- SbAl5PAs5 (space group Cm): GFN1-xTB (tight binding) unit-cell volume 501.6 Å³, number of formula units Z 2, volume per atom 20.90 Å³
- Sr₅Ca₃Te₈ (space group R3̄m): r2SCAN+rVV10 unit-cell volume (hexagonal axes) 1685 Å³, number of atoms in the cell 48
- LiIn₂SbTe₂ (space group I4̄m2): PET-OMAD-S (machine-learned potential) unit-cell volume (12 atoms) 397.4 Å³, volume per atom 33.12 Å³
- Mn3Ga4 (space group C2/m): r2SCAN unit-cell volume 217.4 Å³, number of formula units Z 2